r²SCAN+rVV10 gives orthorhombic SnAl₂Se₄ (Cccm) a cell volume (Z = 4) of 710.6 Å³. SevenNet-l3i5 (machine-learned potential) predicts that monoclinic Zn₃CuO₄ (C2/m) has a cell volume (16 atoms) of 164.6 Å³. r²SCAN+rVV10 predicts that Y2TeS (R-3m) has a volume of the unit cell (hexagonal axes, 12 atoms) of 297.4 Å³ and a volume per atom of 24.78 Å³. r²SCAN+rVV10 predicts that orthorhombic SiSe (Cmcm) has a unit-cell volume (8 atoms) of 196.4 Å³. DFT (r2SCAN) gives orthorhombic Mn₂Zr₄Ge₅ (Ibam) a unit cell volume of 775.3 Å³ and a number of formula units Z of 4. DFT (PBE) predicts that TmSm2Fe2Si3 (Cmcm) has a unit-cell volume of 604.8 Å³, a number of atoms in the cell of 32 and a volume per atom of 18.90 Å³. DFT (r2SCAN) predicts that cubic Zr₃Si (Pm3̄n) has a unit cell volume (8 atoms) of 160.6 Å³. DFT (r2SCAN) predicts that tetragonal Ni₂CsGe₂ (I4/mmm) has a unit-cell volume (Z = 2) of 229.8 Å³. DFT (r2SCAN) predicts that monoclinic Ti₂Sc₄N₃S₃ (C2/c) has a conventional cell volume (48 atoms) of 649.9 Å³ and a volume per atom of 13.54 Å³. DFT (r2SCAN) gives cubic SnHf₃ (Pm3̄n) a volume of the unit cell of 172.7 Å³ and a number of atoms in the cell of 8. HISS gives cubic Ga₃Y (Pm3̄m) a unit cell volume (4 atoms) of 76.64 Å³. DFT (r2SCAN) predicts that hexagonal In₃Ir₂Sc₃ (P6̄2m) has a unit cell volume (8 atoms) of 157.8 Å³. DFT (PBEsol) predicts that orthorhombic Al₂Cu₂AgNi₃ (Pmmm) has a cell volume (8 atoms) of 96.31 Å³. MACE-MPA-0 (machine-learned potential) predicts that LaY2ScO6 (P3m1) has a volume of the conventional unit cell of 138.7 Å³, a number of atoms in the cell of 10 and a volume per atom of 13.87 Å³. r²SCAN+rVV10 gives m-TaS₃ a volume of the unit cell (Z = 6) of 449.8 Å³. DFT (r2SCAN) gives Zr5NiSb3 (P63/mcm) a volume of the unit cell (18 atoms) of 371.7 Å³. DFT (PBEsol) gives AgPSe2 (R-3m) a cell volume (hexagonal axes) of 231.3 Å³ and a number of formula units Z of 3. DFT (r2SCAN) predicts that tetragonal Ga₂ScLa (P4/mmm) has a unit cell volume of 89.79 Å³ and a number of atoms in the cell of 4. r²SCAN+rVV10 predicts that trigonal TaSi₂C₃ (P3m1) has a unit cell volume (6 atoms) of 65.71 Å³. DFT (PBE) gives Si (C2/m) a cell volume of 341.0 Å³, a number of atoms in the cell of 16 and a volume per atom of 21.31 Å³. DFT (r2SCAN) predicts that orthorhombic SnZnCu₂S₂Te₂ (Fmm2) has a cell volume V (32 atoms) of 768.4 Å³. DFT (r2SCAN) gives tetragonal TaLaN₂O (P4mm) a conventional cell volume (Z = 1) of 68.00 Å³. hybrid DFT (HSE06) gives Ni4Au2Ag3 (C2/m) (remark: doubtful) a cell volume of 275.8 Å³ and a number of atoms in the cell of 18. DFT (r2SCAN) gives orthorhombic BaSi₂O₅ (Pmn2₁) a conventional cell volume of 242.6 Å³ and a number of atoms in the cell of 16. revPBE predicts that tetragonal Ba₂TeS (P4/mmm) has a cell volume (4 atoms) of 160.9 Å³. rVV10 gives tetragonal CuSnO₂ (P4mm) a unit-cell volume (4 atoms) of 64.57 Å³. DFT (PBEsol) predicts that monoclinic PbSn₄Ge₃ (Pm) has a volume of the conventional unit cell of 246.4 Å³, a number of atoms in the cell of 8 and a volume per atom of 30.80 Å³. DFT (PBEsol) predicts that tetragonal Pt₃LuB (P4mm) has a conventional cell volume of 76.13 Å³, a number of formula units Z of 1 and a volume per atom of 15.23 Å³. DFT (r2SCAN) gives orthorhombic ZnScSi (Pnma) a unit cell volume of 197.9 Å³, a number of formula units Z of 4 and a volume per atom of 16.49 Å³. DFT (r2SCAN) gives θ-TaN (P6̄m2) a unit cell volume of 21.63 Å³ and a number of atoms in the cell of 2. r²SCAN+rVV10 predicts that Li3SrNiBi5 (P21/m) has a unit cell volume (Z = 2) of 501.8 Å³. hybrid DFT (HSE06) predicts that rhombohedral GaInAsSb (R3m) has a volume of the conventional unit cell (hexagonal axes) of 691.8 Å³ and a number of formula units Z of 6.